Computed values

We ran DFT-r2SCAN on BaBi15Ti12O48 (P1) and found that its heat of formation is -2.33 eV atom⁻¹.

When a film of cubic V3Sn(111) on hexagonal Ba4Ta2O9(0001) is calculated with r2SCAN+rVV10, the minimum interfacial distance is 1.90 angstrom.

When MgYScPt2 (I-4m2) (+1.5% biaxial strain in the (001) plane, other dimensions held) is calculated with DFT-HSE06, the calculated band gap Eg is 0.00 eV.

When a-Se61.5Te20.5Si18 is calculated with DFT-HSE06 (remark: a learned potential made the glass), the calculated Eg excluding tail states is 2.077 eV.